With GGA-PBEsol, we obtain for ScTiNi$_{6}$ (P4/mmm) a unit cell volume of 93.56 Å³ and a number of formula units Z of 1. Calculations on Ta$_{3}$NbAs$_{4}$ (C2) with GGA-PBEsol yield a unit cell volume (16 atoms) of 273.6 Å³. With revTPSS, we obtain for La$_{5}$RhGa$_{2}$ (Pbam) a volume of the conventional unit cell of 455.8 Å³, a number of formula units Z of 2 and a volume per atom of 28.49 Å³. With GGA-PBEsol, we obtain for AgTeI (C2/m) a unit cell volume of 368.5 Å³, a number of atoms in the cell of 12 and a volume per atom of 30.71 Å³. Calculations on Sr$_{2}$SnZrS$_{2}$O$_{4}$ (I4/m) with AM05 yield a cell volume (Z = 2) of 340.1 Å³. With SevenNet-l3i5 (machine-learned potential), we obtain for CuPt-ordered In2AsSb (R3m) a unit cell volume (hexagonal axes) of 397.4 Å³ and a number of atoms in the cell of 12. Calculations on CuAu-type InGaP$_{2}$ with GFN1-xTB (tight binding) yield a cell volume of 96.26 Å³, a number of formula units Z of 1 and a volume per atom of 24.06 Å³. With r²SCAN, we obtain for Cr$_{3}$GaC$_{2}$ (P6$_{3}$/mmc) a conventional cell volume (12 atoms) of 130.7 Å³ and a volume per atom of 10.89 Å³.